Calculated properties

* TiHfPb2O6 in R3, No. 146: MACE-MPA-0 (machine-learned potential) (remark: doubtful: it relaxed to a cell whose proportions differ from the given one's by over 8%; without LO-TO splitting) ω_max(Γ) 621 cm-1
* MoY2Ba3O9 in C2/c, No. 15: r²SCAN (remark: without LO-TO splitting) ω_max(Γ) 782 cm-1
* SnNbSr2O6 in I4/m, No. 87: r²SCAN (remark: without LO-TO splitting) ω_max(Γ) 562 cm-1
* YScF6 in Fm-3m: PBEsol (remark: without LO-TO splitting) ω_max(Γ) 611 cm-1
* HfSc3Ag3S8 in C2/m, No. 12: r²SCAN (remark: has imaginary modes; without LO-TO splitting) ω_max(Γ) 328 cm-1
* WPtSrO6 in P312, No. 149: r²SCAN (remark: without LO-TO splitting) ω_max(Γ) 765 cm-1
* Sn2Ca3O7 in Cmcm, No. 63: r²SCAN (remark: has imaginary modes; without LO-TO splitting) ω_max(Γ) 757 cm-1
* NbO2 in C2/m, No. 12: r²SCAN (remark: without LO-TO splitting) ω_max(Γ) 853 cm-1
* Sr2BiGaSe5 in Cmc21: r²SCAN+rVV10 (remark: without LO-TO splitting) ω_max(Γ) 283 cm-1
* Ge3Si in P21/m, No. 11, +2% (001) biaxial strain: LDA (remark: without LO-TO splitting) ω_max(Γ) 457 cm-1
* InKCl3 in R3, No. 146: PET-MAD-S 1.6+D3(BJ) (machine-learned potential) (remark: without LO-TO splitting) ω_max(Γ) 261 cm-1
* SrNiF6 in R-3m, -1.5% biaxial strain in the (11-20) plane: PBEsol (remark: without LO-TO splitting) ω_max(Γ) 627 cm-1
* C5H4N2O2 in P21/m: rVV10 (remark: without LO-TO splitting) ω_max(Γ) 3166 cm-1
* CdCu2GeSe3Te in Cm, No. 8, uniaxial [010] strain of +1%, laterally clamped: r²SCAN (remark: without LO-TO splitting) ω_max(Γ) 250 cm-1
* CuHf2Ge2 in C2/m, No. 12: SevenNet-0 (machine-learned potential) (remark: without LO-TO splitting) ω_max(Γ) 234 cm-1
* Cs2GeCl5Br in I4mm, No. 107, ε_[110] = -0.8%, uniaxial: HISS (remark: without LO-TO splitting) ω_max(Γ) 320 cm-1